First-principles data

ferroelectric LN | r2SCAN meta-GGA | unit-cell volume (hexagonal axes) 316.6 Å³ | number of atoms in the cell 30
Ga<sub>3</sub>InSb<sub>4</sub> in P-43m | r2SCAN+rVV10 | unit-cell volume (8 atoms) 239.6 Å³
phenakite-type AlLiGeO<sub>4</sub> | r2SCAN+rVV10 | unit-cell volume (hexagonal axes) 1494 Å³ | number of formula units Z 18
BiMg<sub>2</sub> in Fm-3m | r2SCAN meta-GGA | unit-cell volume 353.5 Å³ | number of atoms in the cell 12 | volume per atom 29.46 Å³
GaAu<sub>2</sub>CoSc<sub>4</sub> in R-3m | r2SCAN+rVV10 | unit-cell volume (hexagonal axes) 432.2 Å³ | number of formula units Z 3
ullmannite-type BiIrTe | r2SCAN meta-GGA | unit-cell volume 283.2 Å³ | number of formula units Z 4 | volume per atom 23.60 Å³
GeSiO<sub>4</sub> in I4<sub>1</sub>md | PET-MAD-S 1.6+D3(BJ) (machine-learned potential) | unit-cell volume 203.7 Å³ | number of formula units Z 4 | volume per atom 8.488 Å³
NiAgRb<sub>2</sub>F<sub>6</sub> in Fm-3m | DFT (PBEsol) | unit-cell volume 591.2 Å³ | number of atoms in the cell 40 | volume per atom 14.78 Å³
double perovskite barium nickel tungstate | PBE+U | unit-cell volume (40 atoms) 545.2 Å³
In<sub>2</sub>AsSb in Cm | DFT (PBEsol) | unit-cell volume (8 atoms) 248.8 Å³
Ga<sub>2</sub>Si<sub>2</sub>O<sub>7</sub> in C2/m | r2SCAN meta-GGA | unit-cell volume 229.1 Å³ | number of atoms in the cell 22 | volume per atom 10.41 Å³
orthorhombic nickel germanide in Pnma | LAK | unit-cell volume 111.4 Å³ | number of formula units Z 4
magnesium peroxide in R-3m | DFT (PBEsol) | unit-cell volume (hexagonal axes) 89.88 Å³ | number of atoms in the cell 9
Co<sub>2</sub>CdO<sub>3</sub> in C2/m | PET-OMat-S (machine-learned potential) (remark: doubtful) | unit-cell volume (12 atoms) 132.8 Å³
PtNiGeO<sub>6</sub> in P-31c | r2SCAN+U | unit-cell volume 184.5 Å³ | number of atoms in the cell 18
PtCl2Br2 in P2/m | optB88-vdW | unit-cell volume 122.8 Å³ | number of atoms in the cell 5
MgZn2-type Os<sub>2</sub>Pu | MACE-MPA-0 (machine-learned potential) | unit-cell volume (12 atoms) 215.4 Å³ | volume per atom 17.95 Å³
ZrCo6Zn5 in Cmmm | r2SCAN meta-GGA | unit-cell volume 304.1 Å³ | number of atoms in the cell 24
bismuth selenoiodide in Pnma | DFT (PBE) | unit-cell volume (12 atoms) 451.8 Å³
MgTiZnGa in Pmmm | HISS | unit-cell volume (Z = 1) 63.79 Å³ | volume per atom 15.95 Å³
Ag<sub>3</sub>Pd<sub>4</sub> in Immm | r2SCAN meta-GGA | unit-cell volume (Z = 2) 221.7 Å³
Al3InPAs2Sb in Pmm2 | MACE-MPA-0 (machine-learned potential) | unit-cell volume 203.7 Å³ | number of formula units Z 1
Ir<sub>4</sub>Ru in I4/m | r2SCAN meta-GGA | unit-cell volume (Z = 2) 140.5 Å³
SrAu4P2 in R-3m | HSE06 hybrid DFT | unit-cell volume (hexagonal axes, 21 atoms) 418.6 Å³ | volume per atom 19.93 Å³